Simulation summary

Crystal, Space group, Method, Electron mean free path λ (300 K) [nm]
zeta-V4C3, -, "phonons alone in PBEsol, at 300 K", 5.7
ErNi4As2, P4_2/mnm, "phonons alone in PBEsol, at 300 K", 5.9
MoPt2Si3, Pmc2_1, "phonons alone in r2SCAN, at 300 K", 12.1